Calculated properties

r2SCAN predicts that CoSi3Y in I4mm (remark: metallic, and in good metals electrons carry most of the heat) has a bulk/shear modulus ratio of 1.69, a longitudinal sound velocity v_L of 6.87 km/s, a shear wave velocity of 3.95 km/s, a mean sound velocity v_m of 4.39 km/s, a Debye temperature (Θ_D) of 524 K and a κ_min of 1.3 W/(m·K).
r2SCAN+rVV10 predicts that As2Se6Te in C2/m (remark: metallic, and in good metals electrons carry most of the heat) has a bulk/shear modulus ratio of 2.35, a longitudinal sound velocity v_L of 3.25 km/s, a shear wave velocity of 1.70 km/s, a mean sound velocity v_m of 1.90 km/s, a Debye temperature (Θ_D) of 195 K and a κ_min of 0.44 W/(m·K).
r2SCAN gives ClCsO2 in Cmcm a bulk/shear modulus ratio of 2.55, a longitudinal sound velocity v_L of 2.70 km/s, a shear wave velocity of 1.37 km/s, a mean sound velocity v_m of 1.54 km/s, a Debye temperature (Θ_D) of 161 K and a κ_min of 0.37 W/(m·K).
r2SCAN+rVV10 gives MnSe5Zn4 in I-4 a bulk/shear modulus ratio of 2.56, a longitudinal sound velocity v_L of 4.38 km/s, a shear wave velocity of 2.22 km/s, a mean sound velocity v_m of 2.49 km/s, a Debye temperature (Θ_D) of 261 K and a κ_min of 0.61 W/(m·K).
r2SCAN gives In2Ga3P3S3 in Pmm2 a bulk/shear modulus ratio of 1.88, a longitudinal sound velocity v_L of 4.62 km/s, a shear wave velocity of 2.58 km/s, a mean sound velocity v_m of 2.87 km/s, a Debye temperature (Θ_D) of 300 K and a κ_min of 0.67 W/(m·K).
r2SCAN gives AlGaPd6 in P4/mmm (remark: metallic, and in good metals electrons carry most of the heat) a bulk/shear modulus ratio of 3.71, a longitudinal sound velocity v_L of 4.83 km/s, a shear wave velocity of 2.15 km/s, a mean sound velocity v_m of 2.43 km/s, a Debye temperature (Θ_D) of 296 K and a κ_min of 0.85 W/(m·K).
r2SCAN+U gives MgV4O8 in C2 a bulk/shear modulus ratio of 2.20, a longitudinal sound velocity v_L of 7.23 km/s, a shear wave velocity of 3.84 km/s, a mean sound velocity v_m of 4.30 km/s, a Debye temperature (Θ_D) of 572 K and a κ_min of 1.7 W/(m·K).
r2SCAN predicts that Al2PdRh in P4/mmm (remark: metallic, and in good metals electrons carry most of the heat) has a bulk/shear modulus ratio of 2.63, a longitudinal sound velocity v_L of 5.99 km/s, a shear wave velocity of 3.01 km/s, a mean sound velocity v_m of 3.37 km/s, a Debye temperature (Θ_D) of 419 K and a κ_min of 1.2 W/(m·K).